Calculated properties

With DD-RSH-CAM, we obtain for a Br_S center in NdPS (Pnma, #62) (Wyck. 4c, x/a = 0.48, y/b = 0.25, z/c = 0.69) (remark: 4f levels left out) a (+/0) defect level above the top of the valence band of 0.76 eV and a (+/0) defect level below the bottom of the conduction band of 0.02 eV.